{"formula": "WTaMoRu", "sg": "P4mm", "xc": "SevenNet-l3i5 (machine-learned potential)", "G_Hill [GPa]": 52.65, "VRH Young's modulus [GPa]": 148.2, "C11 [GPa]": 296.4, "C12 [GPa]": 261.6, "C13 [GPa]": 235.6, "C33 [GPa]": 328.5}
{"formula": "Cd7Se5Te2", "sg": "R3m", "xc": "Stillinger-Weber (force field)", "G_Hill [GPa]": 26.40, "VRH Young's modulus [GPa]": 67.17, "C11 [GPa]": 85.05, "C12 [GPa]": 31.31, "C13 [GPa]": 29.31, "C33 [GPa]": 92.21}
{"formula": "CsNa2Bi", "sg": "Fm-3m", "xc": "MACE-MPA-0 (machine-learned potential)", "G_Hill [GPa]": 10.14, "VRH Young's modulus [GPa]": 26.14, "C11 [GPa]": 36.05, "C12 [GPa]": 12.88, "C44 [GPa]": 9.28, "VRH Poisson's ratio": 0.288}
{"formula": "Sr2Si3Ge", "sg": "Pmm2", "xc": "PET-OMat-S (machine-learned potential)", "G_Hill [GPa]": 17.06, "VRH Young's modulus [GPa]": 45.20, "VRH Poisson's ratio": 0.325, "polycrystalline longitudinal sound velocity [km/s]": 4.156, "polycrystalline shear wave velocity [km/s]": 2.117, "ΘD (elastic) [K]": 244.3}
{"formula": "LiCuGa2SeS3", "sg": "Cm", "xc": "PET-OMat-S (machine-learned potential)", "G_Hill [GPa]": 29.24, "VRH Young's modulus [GPa]": 74.98, "highest Γ-point phonon frequency of the simulation cell [1/cm]": 406.1, "alloy formation enthalpy from the I-42m parent compounds LiCuGa2Se4 and LiCuGa2S4 [meV/atom]": 4.120, "VRH Poisson's ratio": 0.282, "polycrystalline longitudinal sound velocity [km/s]": 4.950}
{"formula": "WTi2Si2C5", "sg": "R3m", "xc": "PET-OMat-S (machine-learned potential)", "G_Hill [GPa]": 62.68, "VRH Young's modulus [GPa]": 168.8, "C11 [GPa]": 303.1, "C12 [GPa]": 117.4, "C13 [GPa]": 111.7, "C33 [GPa]": 367.0}
{"formula": "TaMoN2", "sg": "Pmm2", "xc": "PET-MAD-S 1.6 (machine-learned potential)", "G_Hill [GPa]": 139.1, "VRH Young's modulus [GPa]": 350.9, "VRH Poisson's ratio": 0.261, "polycrystalline longitudinal sound velocity [km/s]": 5.956, "polycrystalline shear wave velocity [km/s]": 3.387, "ΘD (elastic) [K]": 512.9}
{"formula": "Li2MgZnN2", "sg": "R3m", "xc": "PET-MAD-S 1.6+D3(BJ) (machine-learned potential)", "G_Hill [GPa]": 102.7, "VRH Young's modulus [GPa]": 237.6, "C11 [GPa]": 249.5, "C12 [GPa]": 41.76, "C13 [GPa]": 57.71, "C33 [GPa]": 224.7}
{"formula": "CsKRbIrH6", "sg": "F-43m", "xc": "BEEF-vdW", "G_Hill [GPa]": 10.87, "VRH Young's modulus [GPa]": 28.15, "highest Γ-point phonon frequency of the simulation cell [1/cm]": 1952, "VRH Poisson's ratio": 0.294, "polycrystalline longitudinal sound velocity [km/s]": 2.943, "polycrystalline shear wave velocity [km/s]": 1.589}
{"formula": "CsAcS2", "sg": "P63/mmc", "xc": "GGA-PBEsol", "G_Hill [GPa]": 19.01, "VRH Young's modulus [GPa]": 48.67, "C11 [GPa]": 67.26, "C12 [GPa]": 26.43, "C13 [GPa]": 22.15}
{"formula": "Ba5Bi4", "sg": "Cmce", "xc": "SevenNet-0+D3(BJ) (machine-learned potential)", "G_Hill [GPa]": 7.62, "VRH Young's modulus [GPa]": 20.71, "VRH Poisson's ratio": 0.359, "polycrystalline longitudinal sound velocity [km/s]": 2.294, "polycrystalline shear wave velocity [km/s]": 1.076, "ΘD (elastic) [K]": 103.2}
{"formula": "In4Al3P4Bi3", "sg": "R3m", "xc": "PET-MAD-S 1.6 (machine-learned potential)", "G_Hill [GPa]": 25.30, "VRH Young's modulus [GPa]": 65.64, "C11 [GPa]": 90.49, "C12 [GPa]": 35.97, "C13 [GPa]": 31.60, "C33 [GPa]": 106.4}